Computed values

SevenNet-0 (machine-learned potential) run on Ga4As3Bi (P-43m, cubic) finished: E − E(Amm2 ordering) = -0.011 meV per atom